According to r2SCAN, from the optical spectrum, ScZr₂S₄ (#10) has an ω_p,intra of 4.70 eV.
At the PBEsol on HSE06 bands + SOC level, InBN₂ (#115) shows a mean mobility of electrons over crystal directions at room temperature of 699.4 cm² V⁻¹ s⁻¹, a μ_e,ab (300 K) of 705.9 cm² V⁻¹ s⁻¹, a c-axis component of the electron mobility tensor at room temperature of 686.4 cm² V⁻¹ s⁻¹, an average electron mobility μ_e parallel to the strain plane at room temperature of 696.2 cm² V⁻¹ s⁻¹, an out-of-plane component of the electron mobility μ_n under in-plane strain (300 K) of 705.9 cm² V⁻¹ s⁻¹ and a hole mobility μ_h at room temperature (averaged over directions) of 85.49 cm² V⁻¹ s⁻¹.
According to PBEsol, Pt₂Al₃ (#164) (-1.5% (0001) biaxial strain) has an E_strained − E_unstrained of 6.789 meV atom⁻¹ and a mean biaxial stress (tension positive) of -4.422 GPa.
According to PBE, Pd₃Tl₂Se₂ (#166) has a ρ_calc of 9.57 g/cm3, a formation energy ΔE_cp relative to the most competing phases of -16 meV atom⁻¹, a cohesive energy (E_coh) of 3.26 eV per atom and a total density of states (TDOS) at E_F of 0.54 per eV per atom.
According to DD-RSH-CAM with spin-orbit coupling, TlBSe₃ (#9) has a calculated excess of the smallest direct bandgap over the fundamental bandgap at the DD-RSH-CAM level of 0.50 eV.
According to r2SCAN, NiCoSi2 (P4/mmm) (on the lattice of RuCoSi2) has a DOS within ~0.2 eV of E_F of 0.555 states/eV per atom, a ⟨v_F⟩ of 3.978 10⁵ m/s, an orientationally averaged unscreened plasma frequency of 5.343 eV, a ħω_p,ab of 5.584 eV, a c-axis Drude plasma frequency of 4.826 eV and a product of resistivity and electron mean free path, averaged over directions of 8.875 10⁻¹⁶ Ω m².
At the r2SCAN level, orthorhombic OsB₂ (#59) shows a ρ_calc of 12.82 g/cm3, a formation energy ΔE_cp relative to the most competing phases of -4 meV atom⁻¹, a cohesive energy (E_coh) of 7.07 eV per atom and a total density of states (TDOS) at E_F of 0.18 per eV per atom. When it is measured, the density is 12.83 g/cm³ (orthorhombic, theoretical density from lattice).
According to HSE06@PBE, the (001) surface of Ba₂SnO₄ (#139) (13.4 Å thick film) has a CBM depth below vacuum of 1.20 eV.